{"compound": "Co2InSc", "space_group": "Cmmm", "method": "PBEsol+DMFT", "γ_el [mJ/(mol K²)]": 2.228}
{"compound": "In4ScTi2", "space_group": "I4/mmm", "method": "r²SCAN", "distance to the convex hull [meV atom⁻¹]": 31, "cohesive energy E_c [eV/atom]": 3.60, "density of states at the Fermi level [per eV per atom]": 0.56, "unrenormalised electronic heat capacity coefficient [mJ/(mol K²)]": 9.31, "ρ [g/cm3]": 6.72}
{"compound": "barium carbonate (BaCO3)", "space_group": "C2/c", "measured": "BaCO3 (Pnma): heat capacity = 85.35 J/(mol K) (298 K)", "method": "r²SCAN", "heat capacity at constant volume (50 K) [J/(mol K)]": 27.0, "heat capacity at constant volume (100 K) [J/(mol K)]": 52.5, "heat capacity at constant volume (200 K) [J/(mol K)]": 71.5, "heat capacity at constant volume (298 K) [J/(mol K)]": 83.0, "heat capacity at constant volume (600 K) [J/(mol K)]": 104.5, "heat capacity at constant volume (1000 K) [J/(mol K)]": 115.5}
{"compound": "C18H20CoN4O6", "space_group": "P-1", "method": "r²SCAN+rVV10", "vibrational contribution to the entropy at 50 K [J/(mol K)]": 49, "vibrational contribution to the entropy at 100 K [J/(mol K)]": 147, "vibrational contribution to the entropy at 200 K [J/(mol K)]": 318, "vibrational contribution to the entropy at 298 K [J/(mol K)]": 475, "vibrational contribution to the entropy at 600 K [J/(mol K)]": 902, "vibrational contribution to the entropy at 1000 K [J/(mol K)]": 1343}
{"compound": "BaCr2(P2O7)2", "space_group": "P-1", "method": "r²SCAN+U", "heat capacity at constant volume (50 K) [J/(mol K)]": 44, "heat capacity at constant volume (100 K) [J/(mol K)]": 124, "heat capacity at constant volume (200 K) [J/(mol K)]": 250, "heat capacity at constant volume (298 K) [J/(mol K)]": 332, "heat capacity at constant volume (600 K) [J/(mol K)]": 447, "heat capacity at constant volume (1000 K) [J/(mol K)]": 491}
{"compound": "Ir2AgZn9", "space_group": "P4/mmm", "method": "r²SCAN", "distance to the convex hull [meV atom⁻¹]": 51, "cohesive energy E_c [eV/atom]": 2.70, "density of states at the Fermi level [per eV per atom]": 0.27, "unrenormalised electronic heat capacity coefficient [mJ/(mol K²)]": 7.6, "ρ [g/cm3]": 10.69, "E_form (SOC) [eV/atom]": -0.162}
{"compound": "AgC2Nb4Sn", "space_group": "P-6m2", "method": "r²SCAN", "distance to the convex hull [meV atom⁻¹]": 100, "cohesive energy E_c [eV/atom]": 6.25, "density of states at the Fermi level [per eV per atom]": 0.54, "unrenormalised electronic heat capacity coefficient [mJ/(mol K²)]": 10.24, "ρ [g/cm3]": 8.31, "E_form (SOC) [eV/atom]": -0.366}
{"compound": "MoS8TiZr2", "space_group": "P-3m1", "method": "PBEsol+DMFT", "γ_el [mJ/(mol K²)]": 7.94}